First-principles data

Cs4CuSb2Br12 (C2/m) | r2SCAN+U+rVV10 | plasma frequency ω_p 1.09 eV | square root of the mean-square Fermi velocity 3.28 ×10⁵ m/s | ρ_0λ product 144 ×10⁻¹⁶ Ω m² | lowest free-carrier plasma energy 0.57 eV | maximum plasma frequency 1.70 eV | ρ × λ (best axis) 61.1 ×10⁻¹⁶ Ω m²